First-principles data

According to GGA-PBEsol, LiBa2AgP2 in P-6m2 has a hole mass (harmonic mean over directions) of 0.148 m_e, a shear modulus (Hill average) of 34.22 GPa, a Young's modulus (Hill average) of 83.84 GPa, an elastic constant C11 of 107.6 GPa and an elastic constant C12 of 28.68 GPa.
According to GGA-PBEsol, MgCd2HgTe4 in I-42m has a hole mass (harmonic mean over directions) of 0.165 m_e, a shear modulus (Hill average) of 13.34 GPa, a Young's modulus (Hill average) of 36.00 GPa, an elastic constant C11 of 50.37 GPa and an elastic constant C12 of 34.46 GPa.
At the DFT-LDA level, SnSi4C5 in P3m1 shows a hole mass (harmonic mean over directions) of 0.612 m_e.
According to mBJ, AuBSe2 in I-42d has a hole mass (harmonic mean over directions) of 0.653 m_e.
According to AK13, chalcopyrite magnesium germanium arsenide (P = 0.5 GPa) has a hole mass (harmonic mean over directions) of 0.312 m_e.
At the r²SCAN level, RbLi3Ta4O12 in Im-3 (remark: doubtful) shows a hole mass (harmonic mean over directions) of 2.614 m_e.
At the r²SCAN level, Ga3Al2As4Sb in Imm2 shows a hole mass (harmonic mean over directions) of 0.171 m_e.
At the rSCAN level, Bi2Sb2STe5 in R3m shows a hole mass (harmonic mean over directions) of 0.778 m_e.
According to TASK, Be2HgZn2Te5 in I-4m2 has a hole mass (harmonic mean over directions) of 0.304 m_e.
At the TPSS level, Sr2BiSbO4BrCl in Pm (P = 2 GPa) shows a hole mass (harmonic mean over directions) of 1.441 m_e.
According to GGA-PBEsol, Cu3PS4 in I-42m has a hole mass (harmonic mean over directions) of 0.409 m_e.
At the GGA-PBEsol level, GaSc2Al2N5 in C2/m shows a hole mass (harmonic mean over directions) of 0.480 m_e.